First-principles data

When Ca2Ru2Ge2C in C2/m is calculated with r2SCAN, the conventional cell volume (Z = 2) is 253.7 Å³.
We ran r2SCAN+rVV10 on Ti$_2$NbCu in P4$_2$/mmc and found that its conventional cell volume (8 atoms) is 125.0 Å³ and its volume per atom is 15.62 Å³.
When RbAu$_3$Sn in R3m is calculated with PBEsol, the conventional cell volume (hexagonal axes) is 411.1 Å³, the number of formula units Z is 3 and the volume per atom is 27.41 Å³.
When BaCdSn in P$\bar{6}$2m is calculated with r2SCAN, the conventional cell volume is 292.9 Å³ and the number of atoms in the cell is 9.
When Ca$_2$BeN$_2$ in C2/m is calculated with r2SCAN+rVV10, the conventional cell volume is 285.4 Å³ and the number of formula units Z is 4.
When TaPdPt2 in I4/mmm is calculated with r2SCAN, the conventional cell volume (Z = 2) is 123.3 Å³.
When Co$_9$Ni in P$\bar{3}$m1 is calculated with r2SCAN, the conventional cell volume (Z = 2) is 214.2 Å³ and the volume per atom is 10.71 Å³.
When MgCd7S8 in P3m1 is calculated with PET-OMat-S (machine-learned potential), the conventional cell volume (16 atoms) is 412.3 Å³.